Simulation summary

When cubic V6GeSb (space group No. 200) is calculated with r2SCAN, the states at the Fermi level per eV per atom of its element (V 3d) is 1.22, the states at the Fermi level per eV per atom of its element (Ge 4s) is 0.008, the states at the Fermi level per eV per atom of its element (Ge 4p) is 0.083, the states at the Fermi level per eV per atom of its element (Sb 5s) is 0.007 and the states at the Fermi level per eV per atom of its element (Sb 5p) is 0.086.
When orthorhombic ZnFe2La6 (space group No. 71) is calculated with r2SCAN, the states at the Fermi level per eV per atom of its element (La 5d) is 0.72, the states at the Fermi level per eV per atom of its element (La 4f) is 0.092, the states at the Fermi level per eV per atom of its element (Fe 3d) is 0.60 and the states at the Fermi level per eV per atom of its element (Zn 3d) is 0.010.
We ran r2SCAN+rVV10 on Ca2GaBi4 (space group I4/mmm) and found that its states at the Fermi level per eV per atom of its element (Ca 3d) is 0.19, its states at the Fermi level per eV per atom of its element (Ga 4s) is 0.059, its states at the Fermi level per eV per atom of its element (Ga 4p) is 0.15, its states at the Fermi level per eV per atom of its element (Bi 6s) is 0.028 and its states at the Fermi level per eV per atom of its element (Bi 6p) is 0.41.
We ran r2SCAN on trigonal SnAlPd4La2 (space group No. 164) and found that its states at the Fermi level per eV per atom of its element (La 5d) is 0.69, its states at the Fermi level per eV per atom of its element (La 4f) is 0.083, its states at the Fermi level per eV per atom of its element (Pd 4d) is 0.23, its states at the Fermi level per eV per atom of its element (Al 3p) is 0.73, its states at the Fermi level per eV per atom of its element (Sn 5s) is 0.030 and its states at the Fermi level per eV per atom of its element (Sn 5p) is 0.85.
We ran r2SCAN on MnPtAu2 (space group P4/mmm) and found that its states at the Fermi level per eV per atom of its element (Mn 3d) is 0.096, its states at the Fermi level per eV per atom of its element (Pt 5d) is 0.087 and its states at the Fermi level per eV per atom of its element (Au 5d) is 0.066.
We ran r2SCAN on rhombohedral Cu6Pd12Te (space group No. 148) and found that its states at the Fermi level per eV per atom of its element (Pd 4d) is 0.77, its states at the Fermi level per eV per atom of its element (Cu 3d) is 0.22, its states at the Fermi level per eV per atom of its element (Te 5s) is 0.15 and its states at the Fermi level per eV per atom of its element (Te 5p) is 0.51.
We ran r2SCAN on CaCuSn3 (space group Cmmm) and found that its states at the Fermi level per eV per atom of its element (Ca 3d) is 0.33, its states at the Fermi level per eV per atom of its element (Cu 3d) is 0.087, its states at the Fermi level per eV per atom of its element (Sn 5s) is 0.053 and its states at the Fermi level per eV per atom of its element (Sn 5p) is 0.28.
We ran r2SCAN on tetragonal CoMn2Ti3 (space group No. 123) and found that its states at the Fermi level per eV per atom of its element (Ti 3d) is 0.37, its states at the Fermi level per eV per atom of its element (Mn 3d) is 0.82 and its states at the Fermi level per eV per atom of its element (Co 3d) is 0.18.
When trigonal Al2Au2MgLa (space group No. 164) is calculated with r2SCAN, the states at the Fermi level per eV per atom of its element (La 5d) is 1.23, the states at the Fermi level per eV per atom of its element (La 4f) is 0.076, the states at the Fermi level per eV per atom of its element (Au 5d) is 0.098 and the states at the Fermi level per eV per atom of its element (Al 3p) is 0.53.
We ran r2SCAN on orthorhombic WDyC2 (space group No. 62) and found that its states at the Fermi level per eV per atom of its element (Dy 5d) is 0.27, its states at the Fermi level per eV per atom of its element (W 5d) is 0.48 and its states at the Fermi level per eV per atom of its element (C 2p) is 0.15.
When BaIn2Ga2 (space group I4/mmm) is calculated with r2SCAN, the states at the Fermi level per eV per atom of its element (Ba 5d) is 0.14, the states at the Fermi level per eV per atom of its element (In 5s) is 0.063, the states at the Fermi level per eV per atom of its element (In 5p) is 0.12, the states at the Fermi level per eV per atom of its element (Ga 4s) is 0.013 and the states at the Fermi level per eV per atom of its element (Ga 4p) is 0.18.
We ran r2SCAN on SrYNi2P2 (space group P-3m1) and found that its states at the Fermi level per eV per atom of its element (Sr 4d) is 0.17, its states at the Fermi level per eV per atom of its element (Y 4d) is 0.29, its states at the Fermi level per eV per atom of its element (Ni 3d) is 0.37 and its states at the Fermi level per eV per atom of its element (P 3p) is 0.21.
When orthorhombic Ru6CrV5 (space group No. 65) is calculated with r2SCAN, the states at the Fermi level per eV per atom of its element (V 3d) is 1.11, the states at the Fermi level per eV per atom of its element (Cr 3d) is 0.80 and the states at the Fermi level per eV per atom of its element (Ru 4d) is 0.52.
When LaPdSb (space group P63/mmc) is calculated with r2SCAN+rVV10, the states at the Fermi level per eV per atom of its element (La 5d) is 0.38, the states at the Fermi level per eV per atom of its element (La 4f) is 0.021, the states at the Fermi level per eV per atom of its element (Pd 4d) is 0.046, the states at the Fermi level per eV per atom of its element (Sb 5s) is 0.002 and the states at the Fermi level per eV per atom of its element (Sb 5p) is 0.037.
When triclinic Hg6As2Br2Cl (space group No. 2) is calculated with r2SCAN+rVV10, the states at the Fermi level per eV per atom of its element (Hg 5d) is 0.007, the states at the Fermi level per eV per atom of its element (As 4s) is 0.013, the states at the Fermi level per eV per atom of its element (As 4p) is 0.19, the states at the Fermi level per eV per atom of its element (Br 4p) is 0.017 and the states at the Fermi level per eV per atom of its element (Cl 3p) is 0.042.
We ran r2SCAN on SrAuSn (space group Pnma) and found that its states at the Fermi level per eV per atom of its element (Sr 4d) is 0.28, its states at the Fermi level per eV per atom of its element (Au 5d) is 0.068, its states at the Fermi level per eV per atom of its element (Sn 5s) is 0.023 and its states at the Fermi level per eV per atom of its element (Sn 5p) is 0.40.
When monoclinic PtSc6As2S3 (space group No. 12) is calculated with r2SCAN, the states at the Fermi level per eV per atom of its element (Sc 3d) is 0.83, the states at the Fermi level per eV per atom of its element (Pt 5d) is 0.13, the states at the Fermi level per eV per atom of its element (As 4s) is 0.003, the states at the Fermi level per eV per atom of its element (As 4p) is 0.075 and the states at the Fermi level per eV per atom of its element (S 3p) is 0.061.
We ran r2SCAN on tetragonal Co2Fe (space group No. 139) and found that its states at the Fermi level per eV per atom of its element (Fe 3d) is 0.25 and its states at the Fermi level per eV per atom of its element (Co 3d) is 0.67.
When hexagonal Pd2Ir3La (space group No. 191) is calculated with r2SCAN, the states at the Fermi level per eV per atom of its element (La 5d) is 0.19, the states at the Fermi level per eV per atom of its element (La 4f) is 0.053, the states at the Fermi level per eV per atom of its element (Ir 5d) is 1.12 and the states at the Fermi level per eV per atom of its element (Pd 4d) is 0.32.
We ran r2SCAN on monoclinic PaCr2Li3Se6 (space group No. 12) and found that its states at the Fermi level per eV per atom of its element (Cr 3d) is 0.66, its states at the Fermi level per eV per atom of its element (Pa 6d) is 0.064, its states at the Fermi level per eV per atom of its element (Pa 5f) is 0.97 and its states at the Fermi level per eV per atom of its element (Se 4p) is 0.12.
When monoclinic Ag2PtPdBa6 (space group No. 14) is calculated with r2SCAN, the states at the Fermi level per eV per atom of its element (Ba 5d) is 0.66, the states at the Fermi level per eV per atom of its element (Pd 4d) is 0.049, the states at the Fermi level per eV per atom of its element (Pt 5d) is 0.059 and the states at the Fermi level per eV per atom of its element (Ag 4d) is 0.016.
When rhombohedral Al8ZrSc3 (space group No. 160) is calculated with r2SCAN, the states at the Fermi level per eV per atom of its element (Sc 3d) is 0.72, the states at the Fermi level per eV per atom of its element (Zr 4d) is 0.87 and the states at the Fermi level per eV per atom of its element (Al 3p) is 0.13.
When Zr4CSb2P (space group P-3m1) is calculated with r2SCAN, the states at the Fermi level per eV per atom of its element (Zr 4d) is 0.74, the states at the Fermi level per eV per atom of its element (C 2p) is 0.13, the states at the Fermi level per eV per atom of its element (Sb 5s) is 0.019, the states at the Fermi level per eV per atom of its element (Sb 5p) is 0.44 and the states at the Fermi level per eV per atom of its element (P 3p) is 0.12.
We ran r2SCAN on LiB15 (space group Imma) and found that its states at the Fermi level per eV per atom of its element (B 2p) is 0.021.